## LaMg4Pd intermetallic in Pmma, orthorhombic
r2SCAN results
cell volume V: 285.1 Å³
number of atoms in the cell: 12

## BaPr2ZnS5 (barium praseodymium zinc sulfide) in I4/mcm, tetragonal
r2SCAN results
cell volume V (36 atoms): 861.1 Å³

## LiCoGaF6 (lithium cobalt gallium fluoride) in P321, trigonal
PBE+U results
conventional cell volume (27 atoms): 303.5 Å³

## NaMgAlF6 (sodium magnesium aluminum fluoride) in I-4, tetragonal
r2SCAN results
unit cell volume (18 atoms): 207.4 Å³